Simulation summary

At the DFT (r2SCAN) level, Y4Co2Zn3 (P2/m, monoclinic) shows an Y-4d N(EF) per eV per Y atom of 0.73, a Co-3d N(EF) per eV per Co atom of 0.47 and a Zn-3d N(EF) per eV per Zn atom of 0.008.
At the DFT (r2SCAN) level, Ca3Rh7B2 (R-3m, rhombohedral) shows a formation energy per atom of -0.53 eV/atom.
According to DFT (r2SCAN), VCrIrPt (Pmmm, orthorhombic) has an absorptive part ε2 of the interband dielectric function averaged from 800 to 2500 nm of 29.
At the DFT (r2SCAN) level, MgAu8Zn2 (C2/m, monoclinic) shows a formation energy per atom of -0.25 eV/atom.
According to DFT (r2SCAN), Rb10SrSn12 (I-43m, cubic) has a ΔE_hull of 0.0 meV per atom, an E_coh per atom of 2.51 eV/atom, a ρ_calc of 4.07 g cm⁻³ and a formation energy with SOC of -0.407 eV/atom.
According to DFT (r2SCAN), La4AuGaO (Cmcm, orthorhombic) has a number of electrons in occupied 5d states per La atom of 2.0, a band center ε_5d − EF of occupied La states of -1.89 eV, a number of electrons in occupied 4f states per La atom of 0.2, a band center ε_4f − EF of occupied La states of -2.20 eV, a number of electrons in occupied 5d states per Au atom of 9.5 and a band center ε_5d − EF of occupied Au states of -4.83 eV.
According to DFT (r2SCAN), LiCaAlN2 (P21/c, monoclinic) (T = 300 K) has an ω at 50% κph accumulation (100 nm grains) of 122 1/cm and an ω at 90% κph accumulation (100 nm grains) of 272 1/cm.
According to r²SCAN+rVV10 shifted to the HSE06 gap, Rb2PuBr4Cl2 (C2/m) has a calculated E_onset − Eg of 0.03 eV, a direct optical absorption onset E_onset at 10 μm⁻¹ of 3.28 eV, a linear absorption coefficient (direct transitions, 589 nm) of 0.00 per μm and an ideal solar cell efficiency for a 0.5 μm thick absorber with direct absorption only of 10.4 %.